Simulation summary

When monoclinic MgWO4 is calculated with r²SCAN+U, the formation energy is -2.60 eV/atom. Experimentally, MgWO4 (P2/c) has a formation enthalpy of -345.2 kcal/mol, or -2.495 eV/atom (298 K).

When Sc2CoNiGa (Imm2) is calculated with DFT-r2SCAN, the bulk modulus B is 116 GPa.

When W5Sb4 (I4/m) is calculated with DFT-r2SCAN, the average volume per atom is 19.9 Å3/atom.

We ran DFT (LDA) on SrAuIn2Ge (I4mm) and found that its formation energy is -0.53 eV/atom.

When β-Sr2SiO4 is calculated with DFT-r2SCAN, the shear modulus is 50 GPa and the E is 127 GPa.

When Ca2CdP2 (Cmc21) is calculated with DFT-r2SCAN (remark: signs depend on the cell's orientation), the electro-optical coefficient r33 is 1.58 pm/V, the electro-optical coefficient r23 is 0.90 pm/V, the electro-optical coefficient r51 is -0.75 pm/V, the electro-optical coefficient r13 is 0.35 pm/V and the electro-optical coefficient r42 is 0.12 pm/V.

We ran r²SCAN+U+rVV10 on RbCrSnCl6 (P312) and found that its abs(CQ) for Cr is 0.288 MHz, its highest nuclear quadrupole resonance frequency of chromium is 0.144 MHz, its zz component of the Sn electric-field-gradient tensor in its principal axis system is 3.78 ×10²¹ V/m², its asymmetry parameter of the electric field gradient at Sn is 0.02, its zz component of the Cl electric-field-gradient tensor in its principal axis system is 9.98 ×10²¹ V/m² and its asymmetry parameter of the electric field gradient at Cl is 0.85.

We ran DFT-r2SCAN on RbCuMgF6 (Imma) and found that its average volume of rubidium atoms by Bader partitioning is 29.2 Å^3, its average volume of copper atoms by Bader partitioning is 6.9 Å^3, its average volume of magnesium atoms by Bader partitioning is 4.4 Å^3 and its average volume of fluorine atoms by Bader partitioning is 14.7 Å^3.

When the (010) surface of Zn2InPN4 (Pmn21) (ending in Zn2N2 over N) is calculated with DFT-r2SCAN, the filled surface-state position with respect to the VB maximum is 0.29 eV and the half the trace of the surface stress tensor (tensile positive) is -0.5 N/m.

When TaNb5C6 (C2/m) is calculated with DFT-r2SCAN, the Ta 5d electron count per atom (filled states) is 3.6, the Nb 4d electron count per atom (filled states) is 3.9, the C 2p electron count per atom (filled states) is 3.3 and the barycentre of the filled part of the C 2p band referenced to the Fermi energy is -4.61 eV.

We ran DFT-r2SCAN on YIn4 (Imma) and found that its Fermi-level DOS projected onto Y 4d orbitals (per eV per Y atom) is 0.46, its Fermi-level DOS projected onto In 5s orbitals (per eV per In atom) is 0.091 and its Fermi-level DOS projected onto In 5p orbitals (per eV per In atom) is 0.21.

When CoPtNi2Si4 (I4mm) (+2.4% biaxial strain in the (001) plane) is calculated with DFT-PBEsol, the mean density of states in a window of roughly ±0.2 eV centred on EF is 0.377 states/eV per atom, the energy relative to the unstrained structure is 10.82 meV/atom and the average of the two in-plane principal stresses (tension taken as positive) is 5.393 GPa.

We ran r²SCAN shifted to the HSE06 gap on Rb3RuOF5 (I4mm) and found that its refractive index perpendicular to the c axis at 589 nm is 1.52 and its refractive index along the c axis at 589 nm is 1.67.

We ran r²SCAN+rVV10 on Y8GeTe4Se3 (R-3m) and found that its Y 4d electron count per atom (filled states) is 2.2, its Ge 4s electron count per atom (filled states) is 1.3, its barycentre of the filled part of the Ge 4s band referenced to the Fermi energy is -8.84 eV, its Ge 4p electron count per atom (filled states) is 3.2, its barycentre of the filled part of the Ge 4p band referenced to the Fermi energy is -2.35 eV and its Te 5s electron count per atom (filled states) is 1.6.

We ran DFT-r2SCAN on RhPt6Ge (Fmmm) and found that its ρλ along the worst axis is 13.6 ×10⁻¹⁶ Ω m².

We ran mBJ on Ag3AsSe3 (R3c) ((0001) biaxial strain, ε = -1.5%) and found that its hole effective mass mh* harmonically averaged over directions is 0.460 m_0.

We ran r²SCAN+U on MnB2O4 (P21/c) and found that its electron density-of-states effective mass is 4.6 m_0, its NC (300 K) is 2.5e+20 per cm³, its energy separation to the next conduction band of the same spin is 0.01 eV, its hole effective mass is 9.2 m_0, its DOS effective mass m*_DOS (holes) is 7.6 m_0 and its effective density of states in the valence band at 300 K is 5.3e+20 per cm³.

We ran DFT-r2SCAN on the (110) surface of Sc3ZrO (Cm) (ending in 2 Sc over O) and found that its vacuum work function is 3.04 eV.

We ran DFT-r2SCAN on Hg3ScHf5N5 (P3m1) and found that its energy above the convex hull of competing phases is 53 meV/atom, its E_coh per atom is 5.81 eV/atom and its density of states at the Fermi energy is 0.25 per eV per atom.

When RbAg3I6 (Cmmm) (at 3 GPa) is calculated with DFT-HSE06, the theoretical band gap is 0.00 eV.

When C22H20CdN6O10 (P-1) is calculated with r²SCAN+rVV10 shifted to the HSE06 gap, the lowest photon energy with direct absorption coefficient α_dir ≥ 1 μm⁻¹ is 3.31 eV, the theoretical offset of the absorption onset above the band gap is 0.04 eV, the lowest photon energy with direct absorption coefficient α_dir ≥ 10 μm⁻¹ is 3.32 eV, the α at 589 nm (direct transitions only) is 0.00 per μm and the ideal PCE at 0.5 μm absorber thickness (direct transitions only) is 2.2 %.

We ran r²SCAN+DMFT at 600 K with a fixed double counting on HfCoPd2 (P4/mmm) (double counting: fixed, bands: r2scan, kelvin: 600) and found that its magnetic-ion contribution to the states at the poorer edge of the DMFT gap (0 if there is no gap or a wide band sets it) is 0.00 %.

We ran DFT-HSE06 on Ni2AgCuIn2 (P3m1) ((11-20) biaxial strain, ε = -3%) and found that its mean density of states in a window of roughly ±0.2 eV centred on EF is 0.327 states/eV per atom and its average of the two in-plane principal stresses (tension taken as positive) is -6.505 GPa.

We ran r²SCAN+rVV10 on amorphous B39C27N25Si9 at 2.961 g/cm³ (remark: a learned potential made the glass) and found that its E is 392 GPa, its mean coordination is 3.77, its average bond length is 1.622 Å, its formation energy per atom (E_form) is -0.234 eV/atom and its pressure P is 8.3 GPa.

We ran PET-OMat-S (machine-learned potential) on HfTi2Ru3Al6 (Imm2) and found that its lowest zone-centre optic mode frequency (negative when imaginary) is 67.14 cm-1.

When Cu2InAlS4 (I-42m) (-4.5% uniaxial strain along [001], other dimensions held) is calculated with DFT-HSE06, the lowest zone-centre optic mode frequency (negative when imaginary) is 70.19 cm-1.

We ran r²SCAN+U on Li2NiZrO4 (I-4m2) and found that its effective mass of conduction electrons within the a–b plane is 0.46 m_0.

We ran AM05 on PbCdSTe(11-20) surface (R3m) (4.2-Å-thick slab) (remark: doubtful: it includes the strain energy of another functional's geometry) and found that its E_surf is 0.16 J/m².

We ran r²SCAN+rVV10 on monolayer ZrNCl on MoSi2(110) and found that its unrelaxed work of separation W_sep is 0.389 J/m², its vertical separation dz at the interface is 3.309 Å, its contact work function is 4.191 eV and its change in vacuum level upon adsorption of the 2D material is 0.519 eV.

We ran DFT-r2SCAN on norsethite BaMg(CO3)2 (R-3m) and found that its K/G is 2.21, its longitudinal wave velocity is 5.82 km s⁻¹, its shear-wave speed cs is 3.09 km s⁻¹, its average sound velocity is 3.45 km s⁻¹, its T_Debye is 448 K and its κL,min is 1.3 W/(m K).

When HgGeSe(010) surface (P21/m) (9.9-Å-thick slab) is calculated with HISS+SOC, the E_vac − E_CBM is 4.35 eV.

When a S dopant on a Se site in Ni3Bi2Se2 (I213) (1 out of 8) is calculated with optB88-vdW, the mean density of states in a window of roughly ±0.4 eV centred on EF is 0.344 states/eV per atom.